compound  space group  case  functional  result
ordered Mg0.5Zn0.5Se  R3m, No. 160  Zn vacancy (V_Zn)  r²SCAN+rVV10 with HSE06 band edges  no. of unpaired electrons for defect charge +2 0.00; no. of unpaired electrons for defect charge -1 1; no. of unpaired electrons for defect charge -2 0.00
InCd2AgS4  I-42m, No. 121  Mn incorporated on the In sublattice (Mn_In)  r²SCAN+rVV10 with HSE06 band edges  no. of unpaired electrons for defect charge +1 3; no. of unpaired electrons for defect charge 0 4; no. of unpaired electrons for defect charge -1 5